Calculated properties

IrSn4 (space group Ccce) by DFT (PBEsol) => volume of the unit cell (Z = 4) 455.1 Å³, volume per atom 22.75 Å³
Sn2SiS4 (space group Cm) by DFT (r2SCAN) => cell volume V (Z = 2) 395.5 Å³
indium gallium aluminum selenide In2GaAlSe6 (space group Cm) by DFT (LDA) => unit-cell volume 474.3 Å³, number of formula units Z 2
terbium titanium tantalum nitride TbTiTaN4 (space group Pnma) by r2SCAN+rVV10 => unit cell volume 341.6 Å³, number of formula units Z 4
scandium aluminum carbide ScAl3C3 (space group P63/mmc) by DFT (r2SCAN) => volume of the unit cell 162.1 Å³, number of formula units Z 2
cadmium mercury telluride Cd4HgTe5 (space group R3m) by DFT (PBEsol) => cell volume V (hexagonal axes) 1029 Å³, number of formula units Z 3
aluminum indium nitride AlInN2 (space group P4/nmm) by PET-MAD-S 1.6 (machine-learned potential) => volume of the unit cell 85.11 Å³, number of formula units Z 2
CuAuAg4 (space group C2/m) by hybrid DFT (HSE06) => cell volume V (12 atoms) 201.7 Å³
LaSiBi2 (space group P4/mmm) by DFT (r2SCAN) => volume of the unit cell (4 atoms) 111.6 Å³, volume per atom 27.90 Å³
thallium bismuth oxide TlBiO4 (space group P21/c) by DFT (r2SCAN) => volume of the unit cell (12 atoms) 171.0 Å³
InGeScTe3 (space group C2) by DFT (LDA) => cell volume V 327.9 Å³, number of atoms in the cell 12
CuGaBSe4 (space group I-4) by MACE-MPA-0 (machine-learned potential) => cell volume (14 atoms) 294.6 Å³
Bi2AsS (space group R-3m) by PET-MAD-S 1.6 (machine-learned potential) (remark: doubtful: it relaxed to a cell whose proportions differ from the given one's by over 8%) => volume of the conventional unit cell (hexagonal axes, Z = 3) 316.4 Å³, volume per atom 26.36 Å³
Rh3Co2Ni intermetallic (space group R32) by SevenNet-0 (machine-learned potential) => conventional cell volume (hexagonal axes, 18 atoms) 228.9 Å³, volume per atom 12.72 Å³
RuRh (space group P2/m) by DFT (PBE) => unit-cell volume (Z = 3) 83.65 Å³
MnAl5 intermetallic (space group P-62m) by DFT (r2SCAN) => conventional cell volume (Z = 1) 89.28 Å³, volume per atom 14.88 Å³
cadmium mercury zinc sulfide Cd2HgZn2S5 (space group R3m) by hybrid DFT (HSE06) => unit cell volume (hexagonal axes) 699.5 Å³, number of formula units Z 3
TiPt3 intermetallic (space group I4/mmm) by hybrid DFT (HSE06) => unit cell volume (Z = 2) 119.9 Å³, volume per atom 14.98 Å³
UBN (space group Cmcm) by PET-MAD-S 1.6 (machine-learned potential) => unit cell volume 141.7 Å³, number of formula units Z 4
TiCuAl4 intermetallic (space group P3m1) by MS-B86bl => conventional cell volume 94.66 Å³, number of formula units Z 1, volume per atom 15.78 Å³
Ba2CaNbO5(OH) (space group Cm) by DFT (r2SCAN) => unit cell volume 313.7 Å³, number of atoms in the cell 22
Zn2SeS (space group P-4m2) by DFT (PBEsol) => unit cell volume 83.13 Å³, number of formula units Z 1
CoNiGe2Si2 (space group R3m) by DFT (PBEsol) => conventional cell volume (hexagonal axes) 246.7 Å³, number of atoms in the cell 18
Ca2SeF2 (space group P-3m1) by hybrid DFT (HSE06) => volume of the unit cell 93.16 Å³, number of atoms in the cell 5
Sn5C3 (space group P-43m) by PET-MAD-S 1.6 (machine-learned potential) => cell volume 161.5 Å³, number of atoms in the cell 8
ZrRuCu2 intermetallic (space group P4/mmm) by r2SCAN+SOC => conventional cell volume (Z = 1) 57.53 Å³
Si2CGe (space group Fmm2) by SCAN+rVV10 => unit cell volume (16 atoms) 259.8 Å³
Pb3HgSeTe3 (space group Amm2) by DFT (LDA) => unit cell volume 494.6 Å³, number of formula units Z 2, volume per atom 30.91 Å³
C11H9N5S (space group P-1) by r2SCAN+rVV10 => volume of the conventional unit cell 551.7 Å³, number of formula units Z 2
K3B6O10Br (space group R3m) by DFT (r2SCAN) => unit cell volume (hexagonal axes) 784.8 Å³, number of formula units Z 3
yttrium manganese aluminum silicide YMn6AlSi5 (space group P4mm) by DFT (r2SCAN) => unit cell volume (13 atoms) 177.8 Å³
rock-salt InSe (space group Fm-3m) by SCAN => volume of the conventional unit cell (Z = 4) 200.9 Å³